Crystal & Space group & Method & Volume of the conventional unit cell (Z = 8) [Å³] & Volume per atom [Å³] \\
\hline
Ta$_{3}$Te$_{2}$ & Aem2, #39 & MACE-MPA-0 (machine-learned potential) & 1074 & 26.85 \\